Computed values

HSE run on monoclinic hafnium(IV) oxide (P21/c), lutetium on the hafnium site adjacent to titanium on the hafnium site finished: Eb (Fermi level at the host's own trapped hole's level, > 0 is attractive) = 0.09 eV, Eb (EF at midgap, > 0 is attractive) = 0.16 eV, Eb (EF at the CBM, > 0 is attractive) = -0.38 eV, Eb (neutral pair from neutral constituents, > 0 is attractive) = 0.17 eV
HSE run on monoclinic ZrO2 (P21/c), interstitial O next to interstitial O finished: Eb (EF at midgap, > 0 is attractive) = -0.07 eV, Eb (EF at the CBM, > 0 is attractive) = -0.37 eV
HSE run on 4H-carborundum, phosphorus on the silicon site adjacent to sulfur on the carbon site finished: Eb (EF at the VBM, > 0 is attractive) = -1.39 eV, Eb (EF at midgap, > 0 is attractive) = -0.98 eV, Eb (EF at the CBM, > 0 is attractive) = 1.22 eV, Eb (neutral pair from neutral constituents, > 0 is attractive) = 1.22 eV
HSE run on gallium mononitride (GaN), beryllium on the gallium site adjacent to a gallium vacancy defect (remark: Be_Ga–v_Ga(0) can rearrange into a lower defect; Be_Ga–v_Ga can rearrange into a lower defect) finished: Eb (Be_Ga^{-} + Vac_Ga^{+} → (Be_Ga-Vac_Ga)^{0}, > 0 is attractive) = 0.61 eV
r²SCAN run on hafnium zirconate (HfZrO4) (Pc), oxygen vacancy defect adjacent to a zirconium vacancy defect, ordered alloy (remark: v_Zr can rearrange into a lower defect) finished: Eb (Vac_O^{2+} + Vac_Zr^{4-} → (Vac_O-Vac_Zr)^{2-}, > 0 is attractive) = 2.95 eV, Eb (Vac_O^{+} + Vac_Zr^{4-} → (Vac_O-Vac_Zr)^{3-}, > 0 is attractive) = 1.72 eV, Eb (Vac_O^{0} + Vac_Zr^{4-} → (Vac_O-Vac_Zr)^{4-}, > 0 is attractive) = 0.25 eV
HSE run on rutile germanium(IV) oxide, arsenic on the germanium site adjacent to antimony on the germanium site finished: Eb (EF at the VBM, > 0 is attractive) = -0.33 eV, Eb (EF at midgap, > 0 is attractive) = -0.33 eV, Eb (EF at the CBM, > 0 is attractive) = 0.47 eV, Eb (neutral pair from neutral constituents, > 0 is attractive) = 0.73 eV
HSE run on corundum (aluminum(III) oxide), lanthanum on the aluminum site adjacent to zinc on the aluminum site (remark: La_Al–Zn_Al(+3) may not be converged; the host may rearrange around La_Al–Zn_Al(+3)) finished: Eb (La_Al^{2+} + Zn_Al^{+} → (La_Al-Zn_Al)^{3+}, > 0 is attractive) = 0.17 eV
HSE run on β-gallium sesquioxide, beryllium on the gallium site adjacent to sulfur on the oxygen site finished: Eb (Be_Ga^{-} + S_O^{2+} → (Be_Ga-S_O)^{+}, > 0 is attractive) = 1.53 eV, Eb (Be_Ga^{-} + S_O^{0} → (Be_Ga-S_O)^{-}, > 0 is attractive) = 0.44 eV
PBE0 run on cubic yttrium sesquioxide (Ia-3), calcium on the yttrium site adjacent to fluorine on the oxygen site finished: Eb (Ca_Y^{0} + F_O^{+} → (Ca_Y-F_O)^{+}, > 0 is attractive) = 0.30 eV, Eb (Ca_Y^{-} + F_O^{+} → (Ca_Y-F_O)^{0}, > 0 is attractive) = 0.55 eV
HSE run on cadmium(II) telluride (CdTe), arsenic on the tellurium site adjacent to indium on the cadmium site finished: Eb (As_Te^{-} + In_Cd^{+} → (As_Te-In_Cd)^{0}, > 0 is attractive) = 0.62 eV
PBE0 run on quartz (silicon(IV) oxide) (P3221), nitrogen on the oxygen site adjacent to sodium at an interstitial site finished: Eb (N_O^{0} + Na_i^{+} → (N_O-Na_i)^{+}, > 0 is attractive) = 0.19 eV, Eb (N_O^{-} + Na_i^{+} → (N_O-Na_i)^{0}, > 0 is attractive) = 1.38 eV
PBE0 run on magnesium monoxide (MgO), aluminum on the magnesium site adjacent to fluorine on the oxygen site finished: Eb (Al_Mg^{+} + F_O^{+} → (Al_Mg-F_O)^{2+}, > 0 is attractive) = -0.58 eV